DFT (r2SCAN) run on LaTiAl2O6 (space group P4/mmm) finished: magnetic moment = 0.10 μB/atom
DFT (PBEsol) run on RhCoNiAl3 (space group P4mm) finished: magnetic moment = 0.07 μB/atom
DFT (PBE) run on LiYPtSn (space group F-43m) finished: magnetic moment = 0.00 μB/atom
rev-vdW-DF2 run on SnF2 (space group C2/c) finished: magnetic moment = 0.00 μB/atom
DFT (r2SCAN) run on Li3GaAs2 (space group I-42d) finished: magnetic moment = 0.00 μB/atom
DFT (PBE) run on Ca6Cu2Sn7 (space group C2/m) finished: magnetic moment = 0.00 μB/atom
r²SCAN+rVV10 run on WOBr3 (tungsten(V) oxytribromide) (space group C2/m) finished: magnetic moment = 0.00 μB/atom
r²SCAN+rVV10 run on ZnSb2 (space group P4_2/ncm) finished: magnetic moment = 0.00 μB/atom
DFT (PBE) run on CeB3 (space group P2/m) finished: magnetic moment = 0.00 μB/atom
DFT (r2SCAN) run on SrMgAsH (space group P3m1) finished: magnetic moment = 0.00 μB/atom
DFT (r2SCAN) run on KOsCl6 (space group C2/m) finished: magnetic moment = 0.00 μB/atom
r²SCAN+rVV10 run on Cs2PbS3 (space group Cmcm) finished: magnetic moment = 0.00 μB/atom